Within r2SCAN shifted to the HSE06 gap, Na2ZnPH in P2_1/m, #11 is found to have a calculated absorption edge offset above Eg of 0.50 eV, a photon energy hν at the 10 per micron onset of direct absorption of 3.34 eV, a direct-transition absorption coefficient α(589 nm) of 0.00 per μm and a photovoltaic efficiency limit of a 0.5 μm film from direct optical transitions of 7.8 %.
Within r2SCAN, Li9SrCd3 in C2/m is found to have an occupation n_4d per Cd atom of 10 and an occupied Cd 4d band centre relative to EF of -8.94 eV.
Within r2SCAN, K3DyF6 in Fm-3m, #225 (remark: 4f moments left out) is found to have a magnetic moment of 0.00 μB per atom.
Within r2SCAN, the (010) surface of Mg8ZnGa2 in C2/m (ending in Mg8ZnGa2 over Mg8ZnGa2) is found to have an E_vac − EF of 3.84 eV.
Within r2SCAN, ZrCo7 in P-6m2 (on the lattice of TiCo7) is found to have a DOS near EF (about ±0.2 eV) of 0.877 states/eV per atom, a spin polarization near EF of -68.81 %, a polycrystalline shear modulus in the Voigt-Reuss-Hill approximation of 25.57 GPa, a Young's modulus E in the Hill approximation of 74.13 GPa, an elastic stiffness coefficient c11 of 292.3 GPa and an elastic stiffness coefficient c12 of 289.0 GPa.
Mg replacing La (MgLa) in La3Au3Bi4 in I-43d, #220 (in the growth that favours it most) was studied in r2SCAN+rVV10 with HSE06 band edges, where its formation energy at the VBM for charge state 0 equals 1.43 eV and its formation energy at the VBM for charge state -1 equals 1.44 eV.
MgSc2HfO in P4/mmm, #123 was studied in HSE06 (remark: doubtful: it includes the strain energy of another functional's geometry), where its enthalpy of formation equals -1.13 eV atom⁻¹.
Within r2SCAN+U, Ca2CrTaO6 in I4/m is found to have an electric field gradient Vzz at Ca of -3.76 ×10²¹ V/m², a quadrupole asymmetry parameter for calcium of 0.00, a magnitude of the Ca quadrupole coupling constant of 3.71 MHz, a highest Ca NQR frequency of 0.794 MHz, an electric field gradient Vzz at Cr of -0.22 ×10²¹ V/m² and a quadrupole asymmetry parameter for chromium of 0.00.
Within r2SCAN, GdScGe in I4/mmm is found to have a magnetic moment at the Gd site of 7.32 μ_B, a magnetic moment at the Sc site of 0.21 μ_B and a magnetic moment at the Ge site of -0.11 μ_B.
KNaBi2Ti4O12 in Amm2, #38 was studied in PBEsol (remark: doubtful: it relaxed to a cell whose proportions differ from the given one's by over 8%), where its enthalpy of formation equals -2.53 eV atom⁻¹.
Within r2SCAN, Bi2SiO5 in C2/c is found to have a strongest IR peak position of 900 1/cm, an intensity of the strongest IR band of 1298 km/mol, a total infrared absorption intensity of 8677 km/mol and a max. polar LO freq. of 985 1/cm.
Within r2SCAN+rVV10, the CrSCl(001) surface in Pmmn, #59 is found to have a surface ionization potential (IP) of 6.80 eV.
AgScUSe4 in Imma, #74 was studied in r2SCAN+rVV10, where its absolute local spin moment on U including SOC equals 1.87 μ_B.
Within r2SCAN+rVV10, Rb3CeTh2Se6 in C2/m, #12 is found to have a magnetic moment of 0.15 μB per atom.
Within r2SCAN, La5Mg4Al in P4/mmm is found to have a minimum lanthanum–aluminum bond distance d_min of 3.30 Å and a minimum lanthanum–magnesium bond distance d_min of 3.43 Å.
Within r2SCAN+U, the Zn2MnTa2O8(010) surface in C2/c, #15 (outermost layer 2 O, subsurface Zn2MnO2 (out of Zn2MnTa2O2), 2 Ta (out of Zn2MnTa2O2) and 4 O, from the bulk band edges) is found to have a surface ionization potential (IP) of 5.64 eV.
Within r2SCAN, Ca4HgCdPb2 in R-3m, #166 is found to have a Fermi-level DOS projected onto Ca 3d orbitals (per eV per Ca atom) of 0.12, a Fermi-level DOS projected onto Hg 5d orbitals (per eV per Hg atom) of 0.001, a Fermi-level DOS projected onto Cd 4d orbitals (per eV per Cd atom) of 0.001, a Fermi-level DOS projected onto Pb 6s orbitals (per eV per Pb atom) of 0.011 and a Fermi-level DOS projected onto Pb 6p orbitals (per eV per Pb atom) of 0.063.
Sb replacing Ge (SbGe) in Be2GeSiP4 in I-4, #82 was studied in HSE06, where its (+1/0) thermodynamic transition level above the valence band edge equals 1.53 eV and its donor ionization energy (+1/0) equals 0.04 eV.
K2NpF6 in Immm, #71 was studied in r2SCAN+U, where its magnetization equals 0.23 T.
Within r2SCAN, HfV2Ga4 in I4/mmm, #139 is found to have a pressure coefficient dω/dp of the highest optical phonon of 4.1 cm-1/GPa, a Grüneisen parameter γi of the highest-wavenumber mode of 1.71, a min. Grüneisen γ (modes ≥ 50 cm-1) of 1.3 and a bulk modulus of 128 GPa.
Within r2SCAN+U, Ni4GeVO8 in I-4m2, #119 is found to have a minimum germanium–oxygen bond distance d_min of 1.78 Å, a minimum vanadium–oxygen bond distance d_min of 1.81 Å and a minimum nickel–oxygen bond distance d_min of 2.05 Å.
Within PBEsol, LaCoC2 in Amm2 is found to have a cell length a of 3.901 Å, a unit-cell parameter b of 4.518 Å, a c of 6.010 Å, a ρ of 6.956 g/cm3 and a nearest-neighbor distance averaged over all atoms of 1.866 Å.
Within HSE06, CdGaCl5 in C2/c is found to have a calculated smallest direct band-gap energy Eg,dir of 4.13 eV and a calculated electronic band gap Eg with SOC included of 4.13 eV.
Within HSE06, Sm2Mo2O7 in I4_1/a, #88 is found to have an ion-clamped dielectric constant of 5.98, an index of refraction (n) of 2.45, a birefringence δ of 0.011, a below-gap reflectance of 0.176 and an αe of 21.1 Å³ per formula unit.
Bi6MoO12 in R-3, #148 was studied in r2SCAN, where its shear modulus equals 28 GPa and its Young's modulus E equals 73 GPa.
Within PBEsol+DMFT, gamma-MoC in P-6m2, #187 is found to have a maximum dynamically screened moment of a d shell in the paramagnetic state of 0.009 μ_B, a max. d-shell μ_inst of 1.704 μ_B and a quasiparticle mass enhancement factor m*/mb of 1.061.
C9H9ClCuN5 in P-1, #2 was studied in r2SCAN+rVV10, where its electron density-of-states effective mass equals 3.0 m_0, its effective conduction band density of states (300 K) equals 1.3e+20 cm^-3, its energy separation to the next conduction band equals 0.32 eV, its mh equals 19 m_0, its hole density-of-states effective mass equals 14 m_0 and its effective density of states at the valence band edge at 300 K equals 1.3e+21 cm^-3.
Within r2SCAN, BaSrTa2O7 in Immm, #71 (at 600 K) is found to have a frequency ω at which the normalized cumulative κL reaches 50% of 82 1/cm and a frequency ω at which the normalized cumulative κL reaches 90% of 340 1/cm.
Within HSE06, Bi2InO4F in C2/m, #12 is found to have a calculated band gap Eg of 3.45 eV.
Mg3InSn4 in P4/mmm was studied in r2SCAN, where its width of the photon-energy range with hyperbolic dispersion equals 0.00 eV and its interband ε2 averaged over 800–2500 nm equals 46.
Within r2SCAN, Bi4O5I2 in P2_1, #4 is found to have a calculated SOC-corrected minimum direct gap of 2.22 eV.
Within PBEsol, PbLaPSe in R3m, #160 is found to have an enthalpy of formation of -1.10 eV atom⁻¹.